Computed values

Task: estimate the DFT (r2SCAN) result for tetragonal Cd2SnGeP4 (space group I-4).
Answer: magnetic moment 0.0 μB per atom

Q: What does DFT (r2SCAN) give for monoclinic Dy2UC3 (dysprosium uranium carbide) (space group C2/m) (remark: 4f moments left out)?
A: The magnetic moment is 0.0 μB per atom.

Task: estimate the DFT (r2SCAN) result for monoclinic intermetallic Ag3In8Ga (space group C2).
Answer: magnetic moment 0.0 μB per atom

Q: What does DFT (r2SCAN) give for monoclinic AlHF2 (space group C2/c)?
A: The magnetic moment is 0.0 μB per atom.